## BiIn2Te4 [P4/nnc, tetragonal]
r2SCAN with spin–orbit coupling results
remark: The undoped crystal's own electrons and holes change the coefficient by 10 μV/K or more up to 10¹⁸ per cm³ at 900 K, and the second set's often at heavier doping and lower temperature too. Those values hang on the gap, and on giving electrons and holes the same relaxation time. r2SCAN usually makes a gap too narrow. HSE06 gives these bands a gap of 1.17 eV
intrinsic σ/τ along the a axis at 600 K: 0.0016 ×10¹⁸ per Ω m s
intrinsic σ/τ along the a axis at 900 K: 0.046 ×10¹⁸ per Ω m s
σcc/τ at zero doping and T = 600 K: 0.00022 ×10¹⁸ per Ω m s
σcc/τ at zero doping and T = 900 K: 0.0074 ×10¹⁸ per Ω m s

## YPSe2S2 [P-1]
r2SCAN with spin–orbit coupling results
σ/τ (undoped, 900 K): 0.00025 ×10¹⁸ per Ω m s

## CaGeMg [Pnma, orthorhombic]
HSE06 with spin–orbit coupling results
σ/τ (undoped, 300 K): 0.011 ×10¹⁸ per Ω m s
σ/τ (undoped, 600 K): 0.38 ×10¹⁸ per Ω m s
σ/τ (undoped, 900 K): 1.6 ×10¹⁸ per Ω m s

## Cd4SeTe3 [Pmm2, orthorhombic]
r2SCAN with spin–orbit coupling results
remark: The undoped crystal's own electrons and holes change the coefficient by 10 μV/K or more up to 10¹⁸ per cm³ at 900 K, and the second set's often at heavier doping and lower temperature too. Those values hang on the gap, and on giving electrons and holes the same relaxation time. r2SCAN usually makes a gap too narrow. HSE06 gives these bands a gap of 1.16 eV
intrinsic σ/τ along the a axis at 600 K: 0.0011 ×10¹⁸ per Ω m s
intrinsic σ/τ along the a axis at 900 K: 0.030 ×10¹⁸ per Ω m s
undoped conductivity σ along lattice vector b divided by scattering time τ at 600 K: 0.00099 ×10¹⁸ per Ω m s
undoped conductivity σ along lattice vector b divided by scattering time τ at 900 K: 0.027 ×10¹⁸ per Ω m s
σcc/τ at zero doping and T = 600 K: 0.0010 ×10¹⁸ per Ω m s
σcc/τ at zero doping and T = 900 K: 0.028 ×10¹⁸ per Ω m s

## In3AlSb4 [I-42m]
r2SCAN with spin–orbit coupling results
remark: The undoped crystal's own electrons and holes change the coefficient by 10 μV/K or more up to 10¹⁸ per cm³ at 600 K and up to 10¹⁹ at 900 K, and the second set's often at heavier doping and lower temperature too. Those values, of which some even have their sign reversed, hang on the gap, and on giving electrons and holes the same relaxation time. r2SCAN usually makes a gap too narrow. HSE06 gives these bands a gap of 0.64 eV
σ/τ (undoped, 300 K): 0.00047 ×10¹⁸ per Ω m s
σ/τ (undoped, 600 K): 0.054 ×10¹⁸ per Ω m s
σ/τ (undoped, 900 K): 0.32 ×10¹⁸ per Ω m s

## InNbO3 [R-3]
r2SCAN with spin–orbit coupling results
remark: The undoped crystal's own electrons and holes change the coefficient by 10 μV/K or more up to 10¹⁸ per cm³ at 900 K, and the second set's often at heavier doping and lower temperature too. Those values hang on the gap, and on giving electrons and holes the same relaxation time. r2SCAN usually makes a gap too narrow. HSE06 gives these bands a gap of 1.53 eV
σ/τ (undoped, 600 K): 0.00034 ×10¹⁸ per Ω m s
σ/τ (undoped, 900 K): 0.019 ×10¹⁸ per Ω m s

## CaIr2B2 [Fddd]
HSE06 with spin–orbit coupling results
intrinsic σ/τ along the a axis at 300 K: 80 ×10¹⁸ per Ω m s
intrinsic σ/τ along the a axis at 600 K: 82 ×10¹⁸ per Ω m s
intrinsic σ/τ along the a axis at 900 K: 85 ×10¹⁸ per Ω m s
undoped conductivity σ along lattice vector b divided by scattering time τ at 300 K: 170 ×10¹⁸ per Ω m s
undoped conductivity σ along lattice vector b divided by scattering time τ at 600 K: 170 ×10¹⁸ per Ω m s
undoped conductivity σ along lattice vector b divided by scattering time τ at 900 K: 180 ×10¹⁸ per Ω m s

## Hg3S2Se [Cc, monoclinic]
r2SCAN with spin–orbit coupling results
remark: The undoped crystal's own electrons and holes change the coefficient by 10 μV/K or more up to 10¹⁹ per cm³ at 300 K, up to 10²⁰ at 600 K and up to 10²⁰ at 900 K, and the second set's often at heavier doping and lower temperature too. Those values, of which some even have their sign reversed, hang on the overlap, and on giving electrons and holes the same relaxation time. r2SCAN can close a real gap
σ/τ (undoped, best-conducting axis, 300 K): 0.95 ×10¹⁸ per Ω m s
σ/τ (undoped, best-conducting axis, 600 K): 2.3 ×10¹⁸ per Ω m s
σ/τ (undoped, best-conducting axis, 900 K): 4.1 ×10¹⁸ per Ω m s
σ/τ (no doping, second principal direction, T = 300 K): 0.90 ×10¹⁸ per Ω m s
σ/τ (no doping, second principal direction, T = 600 K): 2.3 ×10¹⁸ per Ω m s
σ/τ (no doping, second principal direction, T = 900 K): 4.0 ×10¹⁸ per Ω m s

## SrCuScSe3 [P21/m]
r2SCAN with spin–orbit coupling results
remark: The undoped crystal's own electrons and holes change the coefficient by 10 μV/K or more up to 10¹⁸ per cm³ at 600 K and up to 10¹⁹ at 900 K, and the second set's often at heavier doping and lower temperature too. Those values, of which some even have their sign reversed, hang on the gap, and on giving electrons and holes the same relaxation time. r2SCAN usually makes a gap too narrow. HSE06 gives these bands a gap of 1.27 eV
undoped electrical conductivity normalised by relaxation time τ (third principal axis, 300 K): 2e-06 ×10¹⁸ per Ω m s
undoped electrical conductivity normalised by relaxation time τ (third principal axis, 600 K): 0.0014 ×10¹⁸ per Ω m s
undoped electrical conductivity normalised by relaxation time τ (third principal axis, 900 K): 0.015 ×10¹⁸ per Ω m s

## BaAu2SnSeS3 [P1]
r2SCAN with spin–orbit coupling results
remark: The undoped crystal's own electrons and holes change the coefficient by 10 μV/K or more up to 10¹⁸ per cm³ at 900 K, and the second set's often at heavier doping and lower temperature too. Those values hang on the gap, and on giving electrons and holes the same relaxation time. r2SCAN usually makes a gap too narrow. HSE06 gives these bands a gap of 1.42 eV
σ/τ (undoped, 600 K): 0.00026 ×10¹⁸ per Ω m s
σ/τ (undoped, 900 K): 0.011 ×10¹⁸ per Ω m s

## CuP3Si2 [Imm2, orthorhombic]
r2SCAN with spin–orbit coupling results
remark: The undoped crystal's own electrons and holes change the coefficient by 10 μV/K or more up to 10²⁰ per cm³ at 300 K, up to 10²⁰ at 600 K and up to 10²⁰ at 900 K, and the second set's often at heavier doping and lower temperature too. Those values, of which some even have their sign reversed, hang on the overlap, and on giving electrons and holes the same relaxation time. r2SCAN can close a real gap. HSE06 gives these bands a gap of 0.27 eV
intrinsic σ/τ along the a axis at 300 K: 17 ×10¹⁸ per Ω m s
intrinsic σ/τ along the a axis at 600 K: 32 ×10¹⁸ per Ω m s
intrinsic σ/τ along the a axis at 900 K: 47 ×10¹⁸ per Ω m s
undoped conductivity σ along lattice vector b divided by scattering time τ at 300 K: 2.2 ×10¹⁸ per Ω m s
undoped conductivity σ along lattice vector b divided by scattering time τ at 600 K: 3.5 ×10¹⁸ per Ω m s
undoped conductivity σ along lattice vector b divided by scattering time τ at 900 K: 5.0 ×10¹⁸ per Ω m s

## AlCuSeTe [I2_12_12_1, orthorhombic]
HSE06 with spin–orbit coupling results
σ/τ (undoped, 900 K): 0.00011 ×10¹⁸ per Ω m s

## Bi2CaSe4 [R-3m, rhombohedral]
HSE06 with spin–orbit coupling results
intrinsic σ/τ along the a axis at 300 K: 1.5e-05 ×10¹⁸ per Ω m s
intrinsic σ/τ along the a axis at 600 K: 0.012 ×10¹⁸ per Ω m s
intrinsic σ/τ along the a axis at 900 K: 0.14 ×10¹⁸ per Ω m s
σcc/τ at zero doping and T = 300 K: 4.3e-06 ×10¹⁸ per Ω m s
σcc/τ at zero doping and T = 600 K: 0.0026 ×10¹⁸ per Ω m s
σcc/τ at zero doping and T = 900 K: 0.023 ×10¹⁸ per Ω m s

## GeHfPt [Pnma, orthorhombic]
r2SCAN with spin–orbit coupling results
remark: The undoped crystal's own electrons and holes change the coefficient by 10 μV/K or more up to 10²⁰ per cm³ at 300 K, up to 10²¹ at 600 K and up to 10²¹ at 900 K, and the second set's often at heavier doping and lower temperature too. Those values, of which some even have their sign reversed, hang on the overlap, and on giving electrons and holes the same relaxation time. HSE06 gives these bands no gap
σcc/τ at zero doping and T = 300 K: 7.0 ×10¹⁸ per Ω m s
σcc/τ at zero doping and T = 600 K: 13 ×10¹⁸ per Ω m s
σcc/τ at zero doping and T = 900 K: 21 ×10¹⁸ per Ω m s

## Ca3Cu2P4Zn2 [P-3m1, trigonal]
HSE06 with spin–orbit coupling results
σ/τ (undoped, 600 K): 0.018 ×10¹⁸ per Ω m s
σ/τ (undoped, 900 K): 0.26 ×10¹⁸ per Ω m s

## As2BaSr [P-62m, hexagonal]
HSE06 with spin–orbit coupling results
intrinsic σ/τ along the a axis at 600 K: 0.00064 ×10¹⁸ per Ω m s
intrinsic σ/τ along the a axis at 900 K: 0.016 ×10¹⁸ per Ω m s
σcc/τ at zero doping and T = 600 K: 0.0039 ×10¹⁸ per Ω m s
σcc/τ at zero doping and T = 900 K: 0.12 ×10¹⁸ per Ω m s

## AlIn7Sb8 [F-43m, cubic]
HSE06 with spin–orbit coupling results
σ/τ (undoped, 300 K): 0.00062 ×10¹⁸ per Ω m s
σ/τ (undoped, 600 K): 0.062 ×10¹⁸ per Ω m s
σ/τ (undoped, 900 K): 0.34 ×10¹⁸ per Ω m s